Computed values

| crystal | symmetry | case | method | remark | result |
|---|---|---|---|---|---|
| SrZnOTe | Pnma | - | DFT (r2SCAN) | - | mean electron mass 0.23 m_e |
| CsRbPdBr4 | Pmmm | - | hybrid DFT (HSE06) | - | calculated band gap 2.72 eV |
| Hf2WPt | Fm-3m | - | DFT (r2SCAN) | - | phonon-limited resistivity at 300 K 13.6 μΩ cm |
| wurtzite CdSe | P6₃mc, hexagonal | vacant Cd site (Va_{Cd}) | r2SCAN+rVV10 with HSE06 band edges | further charges may be stable | transition level above valence band (-1/-2) 0.84 eV; transition level below conduction band (-1/-2) 0.75 eV |
| La-Fe-Ir-Ga compound LaFeIrGa₂ | I4̄m2, tetragonal | - | MACE-MPA-0 (machine-learned potential) | doubtful: it relaxed to a cell whose proportions differ from the given one's by over 8% | volume 18.8 Å³/atom |
| glassy Al₀.₆₃Ti₀.₂₅La₀.₁₂Ox | - | - | r2SCAN with HSE06's shift | a learned potential made the glass | calculated Tauc gap 4.652 eV; refractive index at 633 nm 1.899 |
| Mg-Ru-In compound Mg₂Ru₃In | Cmmm, orthorhombic | - | DFT (PBEsol) | - | volume 15.3 Å³/atom |
| P-3m1 BaMg2P2(0001) on R-3m SmSI(0001) | - | - | r2SCAN+rVV10 | - | work of separation 0.275 J/m²; shortest distance across 3.08 Å; interface dipole 0.537 eV |
| yttrium iridium silicide YIr₂Si | I4₁/amd, tetragonal | - | DFT (r2SCAN) | - | states at Fermi level with spin-orbit coupling 0.37 per eV per atom; cohesive energy with spin-orbit coupling 6.47 eV/atom |
| Mg-Pd-Au compound Mg₈Pd₂Au | Immm, orthorhombic | - | DFT (r2SCAN) | - | states at Fermi level with spin-orbit coupling 0.33 per eV per atom |
| potassium zinc tungsten oxide K₄Zn₅W₆O₂₅ | R3, rhombohedral | - | derived from HSE06, and from the study of self-trapping (r2SCAN, with the carrier's self-interaction removed), with any spin-orbit correction | - | calculated band gap, with any spin-orbit shift, less the depth of the self-trapped electron's level 3.01 eV |
| barium strontium arsenide BaSr₂As₂ | P3̄m1, trigonal | - | r2SCAN+rVV10 and r2SCAN | - | electron Frohlich coupling 1.85; electron polaron binding 37 meV; electron polaron mass 0.98 m_e; mean longitudinal polar phonon 20 meV |
| tin oxide SnO | Pmn2₁, orthorhombic | T/K = 600 | r2SCAN+rVV10 | - | frequency below which heat is carried in 100 nm grains (50%) 49 cm-1; frequency below which heat is carried in 100 nm grains (90%) 121 cm-1 |
| zirconium tin oxide Zr₂SnO₅ | Iba2, orthorhombic | - | hybrid DFT (HSE06) | - | net moment 0.00 μB/atom |
| UHg2 | P6/mmm | - | DFT (r2SCAN) | - | largest spin moment within a sphere 2.72 μB |
| Ba₂Nd₂Cu₂Ti₂O₁₁ | P4/mmm, tetragonal | - | DFT (r2SCAN) | - | shear modulus 83.6 GPa; Young's modulus 211 GPa; Poisson ratio 0.26; density 6.61 g/cm³; hydrostatic bulk modulus 142 GPa; universal anisotropy index 0.33 |
| chalcostibite CuSbS₂ | - | n-type carriers | r2SCAN + SOC | The undoped crystal's own electrons and holes change the coefficient by 10 μV/K or more up to 10¹⁸ per cm³ at 900 K, and the second set's often at heavier doping and lower temperature too. Those values hang on the gap, and on giving electrons and holes the same relaxation time. r2SCAN usually makes a gap too narrow | Seebeck coefficient at 900 K (doping 1e+18 per cm³) -508 μV/K; Seebeck coefficient at 900 K (doping 1e+19 per cm³) -545 μV/K; Seebeck coefficient at 900 K (doping 1e+20 per cm³) -355 μV/K; Seebeck coefficient at 900 K (doping 1e+21 per cm³) -160 μV/K |
| ordered Mg₀.₅Cd₀.₅Te₀.₅Se₀.₅ | R3m, rhombohedral | - | AFQMC on cohesion (with the RPA's size correction) | - | cohesive energy by AFQMC 2.87 eV per atom; share of the cohesive energy that comes from correlation 36 % |
| AgPSe₃ | C2/m, monoclinic | - | r2SCAN + SOC | The undoped crystal's own electrons and holes change the coefficient by 10 μV/K or more up to 10¹⁹ per cm³ at 900 K, and the second set's often at heavier doping and lower temperature too. Those values hang on the gap, and on giving electrons and holes the same relaxation time. r2SCAN usually makes a gap too narrow. HSE06 gives these bands a gap of 1.53 eV | undoped Seebeck coefficient (600 K) 10 μV/K; undoped Seebeck coefficient (900 K) -2 μV/K |
| scandium sulfide Sc₂S₃ | C2/m, monoclinic | -2.25% [010] uniaxial strain | DFT (r2SCAN) | - | static permittivity 18.3 |
| RbInAs₂O₇ | P1̄, triclinic | - | DFT (r2SCAN) | - | volume 15.8 Å³/atom |
| Sr-Ag-Au compound Sr₄AgAu | P4/mmm, tetragonal | - | DFT (r2SCAN) | - | nearest neighbours (Sr–Au) 3.31 Å; nearest neighbours (Sr–Ag) 3.37 Å |
| Nb-Fe-Ru-Sn compound NbFeRuSn | F4̄3m, cubic | - | DFT (r2SCAN) | - | volume 15.6 Å³/atom |
| V-Cr-Al compound V₅CrAl₂ | I4/mmm, tetragonal | - | DFT (r2SCAN) | - | Neel temperature 330 K; mean field temperature 451 K; magnon bandwidth 491 meV; fastest magnon speed 86 km/s |